Formula & Space group & Functional & Result \\
\hline
Sc$_{12}$IrIn$_{3}$ & P4/mmm & r2SCAN & ρλ along the worst axis 45.0 ×10⁻¹⁶ Ω m²; charge-current spin polarization P$_{j}$ 11 % \\
Ti3As2 & Pnma & r2SCAN & ρλ along the worst axis 46.6 ×10⁻¹⁶ Ω m² \\
Mg2PdSi & P63/mmc & r2SCAN & ρλ along the worst axis 28.8 ×10⁻¹⁶ Ω m² \\
Hf$_{5}$Ru$_{6}$In & Immm & r2SCAN & ρλ along the worst axis 26.1 ×10⁻¹⁶ Ω m² \\
U3Ni2P4 & C2/m & r2SCAN & ρλ along the worst axis 30.6 ×10⁻¹⁶ Ω m²; charge-current spin polarization P$_{j}$ 17 % \\
Ca$_{7}$Ge$_{3}$N$_{2}$ & Cmmm & r2SCAN & ρλ along the worst axis 734 ×10⁻¹⁶ Ω m² \\
Y$_{2}$Zr$_{3}$Ni$_{2}$ & C2/m & r2SCAN & ρλ along the worst axis 27.0 ×10⁻¹⁶ Ω m² \\
Ba$_{4}$Rh$_{3}$Cu & Pmm2 & r2SCAN & ρλ along the worst axis 172 ×10⁻¹⁶ Ω m²; charge-current spin polarization P$_{j}$ -2 % \\
Ca$_{2}$Au$_{3}$Sb & Pmm2 & r2SCAN & ρλ along the worst axis 22.7 ×10⁻¹⁶ Ω m² \\
Zr$_{2}$Zn$_{3}$In & Fmmm & r2SCAN & ρλ along the worst axis 22.3 ×10⁻¹⁶ Ω m² \\
HfPtSi & Pnma & r2SCAN & ρλ along the worst axis 206 ×10⁻¹⁶ Ω m² \\
Sc2Zn16In & R3m & r2SCAN & ρλ along the worst axis 21.4 ×10⁻¹⁶ Ω m² \\